Simulation summary

ScGa7 [Fm-3m] by r2SCAN => modulus of rigidity (G) 12.3 GPa, Young's modulus E 34.9 GPa, Poisson's ratio (μ) 0.42, mass per unit volume 6.30 g/cm3, bulk modulus of elasticity 69.4 GPa, AU 1.4
lithium manganese bromide (Li2MnBr4) [Cmmm] by r2SCAN+U => modulus of rigidity (G) 13.6 GPa, Young's modulus E 33.9 GPa, Poisson's ratio (μ) 0.25, mass per unit volume 3.85 g/cm3, bulk modulus of elasticity 22.2 GPa, AU 0.31
Sm(OH)2Cl [Pnma] by r2SCAN => modulus of rigidity (G) 28.5 GPa, Young's modulus E 72.5 GPa, Poisson's ratio (μ) 0.27, mass per unit volume 4.91 g/cm3, bulk modulus of elasticity 46.4 GPa, AU 1.9 [lab value: Sm(OH)2Cl (P21/m): density = 4.93 g/cm³ (single crystal, X-ray density, X-ray diffraction)]
ScHfPtCu intermetallic [F-43m] by r2SCAN => modulus of rigidity (G) 48.2 GPa, Young's modulus E 130 GPa, Poisson's ratio (μ) 0.35, mass per unit volume 11.5 g/cm3, bulk modulus of elasticity 146 GPa, AU 0.17
Nb4FeSi [P4/mcc] by r2SCAN => modulus of rigidity (G) 98.5 GPa, Young's modulus E 251 GPa, Poisson's ratio (μ) 0.28, mass per unit volume 7.79 g/cm3, bulk modulus of elasticity 187 GPa, AU 0.02
tungsten molybdenum selenide (W3MoSe8) [P-6m2] by r2SCAN+rVV10 => modulus of rigidity (G) 37.2 GPa, Young's modulus E 90.0 GPa, Poisson's ratio (μ) 0.21, mass per unit volume 8.57 g/cm3, bulk modulus of elasticity 38.9 GPa, AU 4.4
MoO3 [Fdd2] by r2SCAN => modulus of rigidity (G) 11 GPa, Young's modulus E 29 GPa
Co5Cu3Be8 intermetallic [Pm-3m] by PBEsol => modulus of rigidity (G) 120 GPa, Young's modulus E 297 GPa
Rb3PdF5 [P4/mbm] by r2SCAN => modulus of rigidity (G) 8.8 GPa, Young's modulus E 23.8 GPa, Poisson's ratio (μ) 0.36, mass per unit volume 4.32 g/cm3, bulk modulus of elasticity 27.4 GPa, AU 1.6
Ba2(O2)F2 [C2/m] by r2SCAN => modulus of rigidity (G) 30.0 GPa, Young's modulus E 78.4 GPa, Poisson's ratio (μ) 0.31, mass per unit volume 5.29 g/cm3, bulk modulus of elasticity 67.3 GPa, AU 0.12
strontium rhodium iridium germanide (SrRhIrGe2) [I-4m2] by r2SCAN => modulus of rigidity (G) 66.4 GPa, Young's modulus E 162 GPa, Poisson's ratio (μ) 0.22, mass per unit volume 9.20 g/cm3, bulk modulus of elasticity 90.4 GPa, AU 0.56
Lu2Ge2O7 [Pnma] by r2SCAN => modulus of rigidity (G) 63 GPa, Young's modulus E 159 GPa